DFT results

Calculations on palladium monosilicide (space group Pm$\bar{3}$m) with DFT (LDA) yield a cell volume of 27.24 Å³ and a number of formula units Z of 1.